Simulation summary

r²SCAN predicts that hexagonal W3Ta4 (P6/mmm) has a magnetic moment of 0.00 μB per formula unit.

r²SCAN+rVV10 predicts that monoclinic Sn2Ti5Se12 (C2/m) has a magnetic moment of 0.00 μB per formula unit.

PBEsol gives tetragonal CuPd2Li (P4/mmm) a magnetic moment of 0.00 μB per formula unit.

r²SCAN+rVV10 gives BaSc4Ru2Sn (Cmcm) a magnetic moment of 0.00 μB per formula unit.

r²SCAN predicts that monoclinic ReInNa2O6 (P21/c) has a magnetic moment of 0.00 μB per formula unit.

PBEsol predicts that tetragonal ZnFe2MnN (P4/mmm) (remark: another spin order may be lower) has a magnetic moment of 3.78 μB per formula unit.

r²SCAN predicts that orthorhombic NiFe (Pmmn) has a magnetic moment of 3.5 μB per formula unit.

HSE06 predicts that tetragonal Al2ZnSe4 (I-42m) has a magnetic moment of 0.00 μB per formula unit.

r²SCAN predicts that monoclinic Ag9Ge2O8I (C2/m) has a magnetic moment of 0.00 μB per formula unit.

r²SCAN gives monoclinic Zn2Pd3Mn (P2/m) a magnetic moment of 0.00 μB per formula unit.

r²SCAN+rVV10 predicts that NaSrP (P63/mmc) has a magnetic moment of 0.00 μB per formula unit.

r²SCAN predicts that orthorhombic Bi4Mn (Cmmm) has a magnetic moment of 0.00 μB per formula unit.

r²SCANh predicts that LuCo3B2 (P6/mmm) has a magnetic moment of 0.99 μB per formula unit.

r²SCAN+rVV10 predicts that monoclinic NpScLi2Cl8 (P2/m) has a magnetic moment of 4.00 μB per formula unit.

r²SCAN gives tetragonal Zn4Ir8NaK3Ge8 (P4mm) a magnetic moment of 0.00 μB per formula unit.

r²SCAN gives rhombohedral Sc2Zn2O5 (R3m) a magnetic moment of 0.00 μB per formula unit.

r²SCANh predicts that cubic PdZn7Y16S32 (P-43m) (remark: the magnetic order is undecided) has a magnetic moment of 2.00 μB per formula unit.

r²SCAN gives Cs2Sr2W2O9 (P-3m1) a magnetic moment of 0.00 μB per formula unit.

r²SCAN+rVV10 predicts that Be7H4Te5 (P1) has a magnetic moment of 0.00 μB per formula unit.

HSE06+D3 gives monoclinic Ga2ZnSe4 (C2/m) a magnetic moment of 0.00 μB per formula unit.

r²SCAN+U predicts that monoclinic Mn2LiF7 (C2/c) (remark: the magnetic order is undecided) has a magnetic moment of 8.0 μB per formula unit.

r²SCAN predicts that hexagonal Al3ZnHf2 (P63/mmc) has a magnetic moment of 0.00 μB per formula unit.

LDA predicts that trigonal MnSiSb2 (P3m1) (remark: another spin order may be lower) has a magnetic moment of 3.16 μB per formula unit.

r²SCAN+rVV10 predicts that hexagonal NiBaSb (P63/mmc) (remark: the magnetic order is undecided) has a magnetic moment of 0.25 μB per formula unit.

PBEsol gives brannerite-type V2ZnO6 (C2/m) a magnetic moment of 0.00 μB per formula unit.

r²SCAN+rVV10 predicts that orthorhombic TiBaS3 (Pnma) has a magnetic moment of 0.00 μB per formula unit.

r²SCAN+rVV10 predicts that LuBiS3 (C2/m) has a magnetic moment of 0.00 μB per formula unit.

HSE06 gives tetragonal ZnAl3Mn4 (I4/mmm) (remark: another spin order may be lower) a magnetic moment of 15.56 μB per formula unit.

HSE06 gives monoclinic WRuO5 (C2/c) a magnetic moment of 0.00 μB per formula unit.

r²SCAN gives orthorhombic CrBiS2Br2 (Pmm2) (remark: another spin order may be lower) a magnetic moment of 3.0 μB per formula unit.

PBE predicts that monoclinic Li2SiO3 (C2/c) has a magnetic moment of 0.00 μB per formula unit.

WC predicts that Nb2Mn (I4/mcm) has a magnetic moment of 0.79 μB per formula unit.